Calculated properties

Crystal & Space group & System & Theory & Remark & Result \\
\hline
Ba2CaPdO6 & Fm-3m & - & r2SCAN meta-GGA & - & CIE 1976 lightness 40; redness (a*) -10; color parameter b* -10; CIE 1976 a,b chroma 14 \\
Ta₂Nb₃In & P4/mmm, No. 123 & - & r2SCAN meta-GGA & - & density of states at the Fermi level 0.77 per eV per atom \\
Ba₃(VO)₂(PO₄)₄ & P-1, No. 2 & N incorporated on the O sublattice, on the 2i (0.05, 0.48, 0.13) site & HSE06 hybrid DFT & - & (3+/2+) defect level above the top of the valence band 0.29 eV; (3+/2+) defect level below the bottom of the conduction band 2.93 eV; (2+/1+) defect level above the top of the valence band 1.35 eV; (2+/1+) defect level below the bottom of the conduction band 1.87 eV; (1+/1-) defect level above the top of the valence band 2.11 eV; (1+/1-) defect level below the bottom of the conduction band 1.11 eV \\
RuBrCl₅ & C2/c, No. 15 & - & r2SCAN+rVV10 & - & mean local plus induced spin moment per Ru atom 2 μ_B \\
SrIrO₆I & P312, No. 149 & - & BLYP & - & minimum optical phonon frequency ω_min at the Γ point (imaginary modes negative) 61.39 1/cm \\
Sr₂Pt₃Sn₄Ge & P-4m2, No. 115 & - & r2SCAN meta-GGA & - & principal EFG component Vzz at the Sr site -2.12 ×10²¹ V/m²; ηQ(Sr) 0.39; absolute value of the nuclear quadrupole coupling constant of strontium 15.6 MHz; highest ν_NQR(Sr) 2.58 MHz; principal EFG component Vzz at the Ge site -14.2 ×10²¹ V/m²; ηQ(Ge) 0.00 \\
ilmenite-type TlSbO₃ & R-3, No. 148 & - & r2SCAN+rVV10 & without LO-TO splitting & top zone-centre optical mode 658 1/cm \\
VZn₂Ga & P4/mmm, No. 123 & - & vdW-DF2 & - & Debye temperature from elastic constants 378.3 K \\
MgMnV₂O₆ & Cm, No. 8 & - & r2SCAN+U & - & E(VB) − E(VB−1) in the spin channel of the valence-band maximum 0.08 eV \\
C15 PuNi₂ (100) & - & a half layer of Ni termination above Pu & r2SCAN meta-GGA & - & vacuum work function 3.37 eV \\
Y3AgGa3 & C2/m & - & r2SCAN meta-GGA & - & absorptive part of the interband relative permittivity at 0.5 eV 52; absorptive part of the interband relative permittivity at 0.75 eV 47; absorptive part of the interband relative permittivity at 1 eV 37; absorptive part of the interband relative permittivity at 1.25 eV 29; absorptive part of the interband relative permittivity at 1.5 eV 19; absorptive part of the interband relative permittivity at 2 eV 13 \\
amorphous Ge₄₄Se₃₅Te₂₁ & - & - & r2SCAN with HSE06's shift & a learned potential made the glass; this method failed a lab check: Tauc gap, between like materials & calculated Eg (Tauc) 0.687 eV \\
Ca₃Hf₃WN₈ & R-3m, No. 166 & - & r2SCAN meta-GGA & - & K/G 1.35; compressional wave velocity 6.57 km s⁻¹; transverse elastic wave velocity vt 4.01 km s⁻¹; mean acoustic wave velocity 4.43 km s⁻¹; ΘD 557 K; glass limit of κ_lat 1.4 W/(m·K) \\
La₂RhCuGe₄ & Amm2, No. 38 & - & vdW-DF2 & doubtful: it includes the strain energy of another functional's geometry & formation energy -0.51 eV per atom \\
Zr₃VN₂ & Amm2, No. 38 & - & DFT (PBEsol) & - & atomic volume 14.3 A^3/atom \\
Mg₂RhAu₆ & C2/m, No. 12 & - & r2SCAN meta-GGA & - & average partial charge on magnesium by Bader partitioning 1.64 e; average partial charge on rhodium by Bader partitioning -0.44 e; average partial charge on gold by Bader partitioning -0.47 e \\
amorphous 66.7In₂O₃–33.3ZnO (mol%) & - & - & r2SCAN+rVV10 & a learned potential made the glass; this method failed its lab check; its conductivities tend to be low & AF thermal conductivity at room temperature 0.817 W/(m·K); 300 K thermal diffusivity 0.322 mm²/s \\
ZrCoBi & F-43m, No. 216 & +2% uniaxial deformation along [110] & DSH+SOC & - & calculated bandgap 0.71 eV \\
Mg₂BiSbO₆ & R-3, No. 148 & - & PBEsol+U+D3(BJ) & - & compression modulus 151 GPa \\
ZnCr₂VO₆ & P1, No. 1 & - & r2SCAN+U & - & atomic volume 9.9 A^3/atom \\
MgMn3CrO8 & C2/m & - & r2SCAN+U & - & magnetic moment per atom 0.54 μB/atom \\
Ni₅Sn₇ & I4mm, No. 107 & - & r2SCAN meta-GGA & - & per-atom electron population of the occupied Ni(3d) states 9.0; centre of gravity of the occupied Ni 3d states with respect to the Fermi energy -2.29 eV; per-atom electron population of the occupied Sn(5s) states 1.5; centre of gravity of the occupied Sn 5s states with respect to the Fermi energy -7.87 eV; per-atom electron population of the occupied Sn(5p) states 2.7; centre of gravity of the occupied Sn 5p states with respect to the Fermi energy -4.12 eV \\
CaIr₂Ga₃ & Cmcm, No. 63 & - & r2SCAN meta-GGA & - & compression modulus 106 GPa \\
La₆Ag₅Sb & Immm, No. 71 & - & r2SCAN meta-GGA & - & density of states at the Fermi level with spin-orbit coupling 0.94 per eV per atom \\